Computed values

With DFT (r2SCAN), we obtain for Mn2GaV2Se8 [Imm2] a mean atomic volume of 22 Å3/atom.

Calculations on a Ti-for-Eu substitution in EuF3 (europium trifluoride) [Pnma, No. 62] (Ti doping level: 25%) with DFT (r2SCAN) (remark: doubtful: the cell isn't fully relaxed) yield a total spin moment per cell of 19 Bohr magnetons and a maximum atom-resolved spin moment of 6.308 Bohr magnetons.

With learned potential, on a structure that it relaxed and DFT didn't, we obtain for the Sr7LaPt2(010) surface [C2, No. 5] a ΔE_H* (MLFF energy and relaxation, not DFT-relaxed) of -0.65 eV, a ΔE_O* (MLFF energy and relaxation, not DFT-relaxed) of -2.90 eV and a MLIP adsorption energy of OH at the MLIP-relaxed geometry, without DFT relaxation of -2.41 eV.

Calculations on TiSn3O5 [I4/mmm, No. 139] with r2SCAN+rVV10 yield a ΔE_f of -1.8 eV per atom.

With hybrid DFT (HSE06), we obtain for TiWCoCu [Pmmm] (+2% uniaxial strain along [001]) a minimum optical phonon frequency ω_min at the Γ point (imaginary modes negative) of 122.6 cm⁻¹.

With r2SCAN+rVV10, we obtain for Ag2ZnSnS4 [I-42m] an E_surf of the energetically most favourable (001) termination of 0.507 J m⁻².

With DFT (r2SCAN), we obtain for a-ZrO2 covered by TaW (remark: a learned potential made the glass; this method failed a lab check: effective work function on HfO₂) a metal gate effective work function of 3.96 eV.

Calculations on Ca2GaVO6 [P21/c, No. 14] with r2SCAN shifted to the HSE06 gap yield a RI (long-wavelength limit) of 2.33, an electronic dielectric constant of 5.45, a 589 nm refractive index of 2.49, a long-wavelength refractive-index anisotropy of 0.014, a birefringence at a wavelength of 589 nm of 0.021 and a ν_d of 9.9.

Calculations on Sr2Ti3O8 [C2/m] with G0W0 from r2SCAN (with r2SCAN's spin-orbit coupling added) yield a calculated min. direct gap (G0W0, incl. SOC) of 5.12 eV and a calculated G0W0+SOC direct–fundamental gap difference of 0.17 eV.

Calculations on Na3In2GaO6 [P-31m, No. 162] ([0001] axis strained by +2%, remaining dimensions unchanged) with DD-PBE0 yield a calculated E_g of 4.7 eV.

With DFT (r2SCAN), we obtain for La3Pt2Ag2Ge4 [Immm, No. 71] a product of resistivity and electron mean free path along the least favourable axis of 21.6 ×10⁻¹⁶ Ω m².

Calculations on Cs3Tl3VI8 [R-3m] with r2SCAN+U+rVV10 yield a main component V_zz of the EFG tensor at V of -0.22 ×10²¹ V/m², a η of the EFG at V of 0.00, a magnitude of the V quadrupole coupling constant of 0.275 MHz and a V NQR frequency ν_NQR (highest line) of 0.059 MHz.

Calculations on a W-for-Si substitution in SiNO glass (atomic ratio Si:N:O = 36.4:18.2:45.5) with hybrid DFT (HSE06) (remark: this method missed its lab check in oxides; a learned potential made the glass; HSE06 spreads holes too much in silica; often inside a band) yield a trap level σ over sites (vertical transition +1 → +2, energies from E_v) of 0.39 eV.

Calculations on Mo(110) on top of CaF2(110) with r2SCAN+rVV10 (remark: this method failed a lab check: a work of adhesion's change between two substrates) yield a W_sep of 0.68 J m⁻², a work of adhesion (limited to the metal's work of cohesion) of 0.68 J m⁻² and a contact angle (CA) of 143 deg.

With HSE06 with spin–orbit coupling, we obtain for holes in Y4MgSe7 [Cm] a maximum power factor divided by relaxation time at room temperature of 4.1 ×10¹⁰ W/(m K² s), a maximum power factor divided by relaxation time at 600 K of 10 ×10¹⁰ W/(m K² s) and a maximum power factor divided by relaxation time at 900 K of 18 ×10¹⁰ W/(m K² s).

With r2SCAN and HSE06, we obtain for BaCu2V2O8 [I-42d, No. 122] a maximum longitudinal piezoelectric modulus e of 0.16 C/m², a maximum longitudinal piezoelectric strain coefficient of 2.9 pC/N, a max. shear d coefficient of 17.4 pC/N, a magnitude of the hydrostatic piezoelectric coefficient d_h of 0.0 pC/N, a largest longitudinal piezoelectric voltage constant of 26.7 mV m/N and a maximum piezoelectric coupling k² for the thickness mode of 0.1 %.